* Ti3NP (I4/mcm): PBEsol+DMFT highest long-lived on-site d-electron moment in the paramagnetic (PM) phase 0.205 μB, maximum equal-time d-shell moment 1.612 μB, mass enhancement m*/m 1.224
* tetrataenite (NiFe), Sn substitutional on Ni (SnNi), doped with 25% tin: PBEsol+DMFT highest long-lived on-site d-electron moment in the paramagnetic (PM) phase 1.989 μB, maximum equal-time d-shell moment 2.429 μB
* RuPt3 (Pm-3m): PBEsol+DMFT highest long-lived on-site d-electron moment in the paramagnetic (PM) phase 0.396 μB, maximum equal-time d-shell moment 1.655 μB, mass enhancement m*/m 1.148
* nickel monosilicide (Pmmn), +3.38% shear, axes [001] and [010]: PBEsol+DMFT highest long-lived on-site d-electron moment in the paramagnetic (PM) phase 0.000 μB, maximum equal-time d-shell moment 0.968 μB, mass enhancement m*/m 1.112
* NaLaRuH6 (F-43m): PBEsol+DMFT highest long-lived on-site d-electron moment in the paramagnetic (PM) phase 0.000 μB, maximum equal-time d-shell moment 1.287 μB
* B11 TiAu (P4/nmm): PBEsol+DMFT highest long-lived on-site d-electron moment in the paramagnetic (PM) phase 0.115 μB, maximum equal-time d-shell moment 1.659 μB, mass enhancement m*/m 1.155
* Mo2CrS2Se4 (P3m1): PBEsol+DMFT (remark: not the ground state; doubtful: the cells may differ in a second way, such as a distortion that only some of them made, so their differences needn't come from the stated change) highest long-lived on-site d-electron moment in the paramagnetic (PM) phase 0.488 μB, maximum equal-time d-shell moment 2.069 μB
* Co2Au3In2Bi (Pmm2), at 12 GPa: PBEsol+DMFT highest long-lived on-site d-electron moment in the paramagnetic (PM) phase 0.615 μB, maximum equal-time d-shell moment 1.471 μB, mass enhancement m*/m 2.015
* KRb2MoSe4 (I-42m): PBEsol+DMFT highest long-lived on-site d-electron moment in the paramagnetic (PM) phase 0.854 μB, maximum equal-time d-shell moment 1.892 μB, mass enhancement m*/m 1.560
* ZrRhCo4 (F-43m): PBEsol+DMFT highest long-lived on-site d-electron moment in the paramagnetic (PM) phase 0.702 μB, maximum equal-time d-shell moment 1.577 μB, mass enhancement m*/m 1.993
* Nb4Mn4Ru4Al3Ga (P-43m): PBEsol+DMFT highest long-lived on-site d-electron moment in the paramagnetic (PM) phase 1.224 μB, maximum equal-time d-shell moment 2.245 μB, mass enhancement m*/m 1.945
* Ru2CuAl9 (P-3m1): PBEsol+DMFT highest long-lived on-site d-electron moment in the paramagnetic (PM) phase 0.013 μB, maximum equal-time d-shell moment 1.382 μB, mass enhancement m*/m 1.037
* WRhAl (P3112): PBEsol+DMFT highest long-lived on-site d-electron moment in the paramagnetic (PM) phase 0.036 μB, maximum equal-time d-shell moment 1.232 μB, mass enhancement m*/m 1.033
* CaPdNiP2 (I-4m2), (100) surface, 6.0 Å film: PBEsol+DMFT highest long-lived on-site d-electron moment in the paramagnetic (PM) phase 0.124 μB, maximum equal-time d-shell moment 0.978 μB, mass enhancement m*/m 1.235
* MnCu3Te4 (P-43m), neutral O interstitial (O_i), periodic cell with 32 atoms: PBEsol+DMFT highest long-lived on-site d-electron moment in the paramagnetic (PM) phase 3.588 μB, maximum equal-time d-shell moment 3.741 μB
* AgNi5Te8 (I-4m2): PBEsol+DMFT highest long-lived on-site d-electron moment in the paramagnetic (PM) phase 0.113 μB, maximum equal-time d-shell moment 1.019 μB
* half-Heusler HfRhSb (F-43m): PBEsol+DMFT highest long-lived on-site d-electron moment in the paramagnetic (PM) phase 0.023 μB, maximum equal-time d-shell moment 1.165 μB
* Hf2VS6 (R-3), +1.5% (0001) biaxial strain: PBEsol+DMFT highest long-lived on-site d-electron moment in the paramagnetic (PM) phase 1.101 μB, maximum equal-time d-shell moment 1.918 μB, mass enhancement m*/m 2.029
* RhSbSe4 (C2/m), sheet, layer number N = 1: PBEsol+DMFT highest long-lived on-site d-electron moment in the paramagnetic (PM) phase 0.000 μB, maximum equal-time d-shell moment 1.199 μB
* W2RuPt9 (P4/mmm): PBEsol+DMFT highest long-lived on-site d-electron moment in the paramagnetic (PM) phase 0.650 μB, maximum equal-time d-shell moment 1.679 μB, mass enhancement m*/m 1.166
* Ta2Pd(001) slab (P4/nmm), 9.3 Å thick layer: PBEsol+DMFT highest long-lived on-site d-electron moment in the paramagnetic (PM) phase 0.016 μB, maximum equal-time d-shell moment 0.796 μB, mass enhancement m*/m 1.006
* VMo4GeSi2 (I4/mcm), (101) surface, 4.3 Å film: PBEsol+DMFT highest long-lived on-site d-electron moment in the paramagnetic (PM) phase 0.146 μB, maximum equal-time d-shell moment 1.838 μB, mass enhancement m*/m 1.137
* HfFeIrIn (F-43m), +1.2% (110) biaxial strain: PBEsol+DMFT highest long-lived on-site d-electron moment in the paramagnetic (PM) phase 0.583 μB, maximum equal-time d-shell moment 1.818 μB, mass enhancement m*/m 1.844
* TiSi3C4 (Amm2), uniaxial [010] strain of +0.75%: PBEsol+DMFT highest long-lived on-site d-electron moment in the paramagnetic (PM) phase 0.000 μB, maximum equal-time d-shell moment 1.435 μB
* TiSn (P63/mmc): PBEsol+DMFT highest long-lived on-site d-electron moment in the paramagnetic (PM) phase 0.113 μB, maximum equal-time d-shell moment 1.600 μB, mass enhancement m*/m 1.189
* Ti4CN3 (P2/m): PBEsol+DMFT highest long-lived on-site d-electron moment in the paramagnetic (PM) phase 0.074 μB, maximum equal-time d-shell moment 1.465 μB, mass enhancement m*/m 1.133
* barium manganese tungstate (I4/mmm): PBEsol+DMFT (remark: not the ground state) highest long-lived on-site d-electron moment in the paramagnetic (PM) phase 4.779 μB, maximum equal-time d-shell moment 4.802 μB
* RuAl2 (I4/mmm), uniaxial [110] strain of -2.25%: PBEsol+DMFT highest long-lived on-site d-electron moment in the paramagnetic (PM) phase 0.000 μB, maximum equal-time d-shell moment 1.376 μB, mass enhancement m*/m 1.090
* MoInO2 (R-3m): PBEsol+DMFT highest long-lived on-site d-electron moment in the paramagnetic (PM) phase 0.179 μB, maximum equal-time d-shell moment 1.668 μB, mass enhancement m*/m 1.174
* BaMoSbO6 (P312): PBEsol+DMFT highest long-lived on-site d-electron moment in the paramagnetic (PM) phase 0.665 μB, maximum equal-time d-shell moment 1.621 μB
* TiCo2Ge (Fm-3m), +2% biaxial strain in the (110) plane, other dimensions held: PBEsol+DMFT highest long-lived on-site d-electron moment in the paramagnetic (PM) phase 0.539 μB, maximum equal-time d-shell moment 1.576 μB, mass enhancement m*/m 2.001
* YPtPdIn (F-43m): PBEsol+DMFT highest long-lived on-site d-electron moment in the paramagnetic (PM) phase 0.012 μB, maximum equal-time d-shell moment 0.697 μB, mass enhancement m*/m 1.005